DFT results

Within r2SCAN, rhombohedral YAsO₃ in R3m, No. 160 is found to have a root-mean-square displacement of yttrium along the c axis at 298 K of 0.094 Å, an Y RMS displacement ⊥ c at 298 K of 0.090 Å, a root-mean-square displacement of arsenic along the c axis at 298 K of 0.095 Å, an As RMS displacement ⊥ c at 298 K of 0.111 Å, a root-mean-square displacement of oxygen along the c axis at 298 K of 0.117 Å and an O RMS displacement ⊥ c at 298 K of 0.119 Å.